First-principles data

Q: What does r2SCAN give for Mg(BrO₃)₂ [P-3]?
A: The total magnetic moment is 0.00 μB per formula unit.

Q: What does r2SCAN+rVV10 give for MgAgIn₃Bi₄ [P-43m]?
A: The total magnetic moment is 0.00 μB per formula unit.

Q: What does r2SCAN give for Ca3In2O6 [Pbam]?
A: The total magnetic moment is 0.00 μB per formula unit.

Q: What does optB88-vdW give for FeIr₃ [Pm-3m] (remark: not the ground state)?
A: The total magnetic moment is 3.05 μB per formula unit.

Q: What does r2SCANh give for Ba2NiWO6 [Fm-3m] (remark: in its own antiferromagnetic order)?
A: The total magnetic moment is 0.00 μB per formula unit.

Task: estimate the AM05 result for Co2Pt3 [C2/m] (remark: another spin order may be lower).
Answer: total magnetic moment 4.77 μB per formula unit

Task: estimate the r2SCAN result for ScHf₃Pt₄Ge₄ [P-43m].
Answer: total magnetic moment 0.00 μB per formula unit

Q: What does PBEsol give for Pd2CoNi [P-6m2] (remark: doubtful; another spin order may be lower)?
A: The total magnetic moment is 3.23 μB per formula unit.

Task: estimate the r2SCAN result for Li₅OsO₆ [C2/m].
Answer: total magnetic moment 0.00 μB per formula unit

Q: What does r2SCAN give for Fe4NiPt2Ga [I4/mmm]?
A: The total magnetic moment is 12.74 μB per formula unit.

Q: What does r2SCAN+rVV10 give for Ba₂Pt₃ [P6₃/mmc]?
A: The total magnetic moment is 0.00 μB per formula unit.

Q: What does PBE+U give for CaLaCrO₄ [Cmcm]?
A: The total magnetic moment is 0.00 μB per formula unit.

Task: estimate the r2SCAN result for La10Dy2Al3Sn [Pm] (remark: 4f moments left out).
Answer: total magnetic moment 0.00 μB per formula unit

Q: What does r2SCAN give for W₄Si₃ [P4mm]?
A: The total magnetic moment is 0.00 μB per formula unit.

Q: What does r2SCAN give for Co2MnGe [Fm-3m]?
A: The total magnetic moment is 5.02 μB per formula unit.

Task: estimate the r2SCAN result for MnIrSi [Pnma].
Answer: total magnetic moment 0.00 μB per formula unit